Formula	Symmetry	Method	Result
MgCa2F6	P-31m	PET-MAD-S 1.6+D3(BJ) (machine-learned potential)	conventional cell volume 119.4 Å³; number of formula units Z 1
ScAgTe2	P3m1	HSE	conventional cell volume 117.3 Å³; number of formula units Z 1
NbTiN2	P-6m2	optB88-vdW	conventional cell volume 42.01 Å³; number of atoms in the cell 4
Ti4WGe5Sb5	P4/nmm	r²SCAN	conventional cell volume 559.5 Å³; number of atoms in the cell 30
KSnFI2	P21/m	LDA	conventional cell volume 287.9 Å³; number of atoms in the cell 10
tetragonal perovskite RuSrO3	I4/mcm	SevenNet-0 (machine-learned potential)	conventional cell volume 250.9 Å³; number of atoms in the cell 20; volume per atom 12.54 Å³
Al7GaSb8	F-43m	r²SCAN+rVV10	conventional cell volume 1862 Å³; number of formula units Z 4; volume per atom 29.10 Å³
CuK2As	Cmcm	HSE	conventional cell volume (16 atoms) 455.0 Å³